1. Ba₂PrUO₆ [I4/m]: r2SCAN+U U spin moment magnitude (with SOC, without 4f moments) 0.89 Bohr magnetons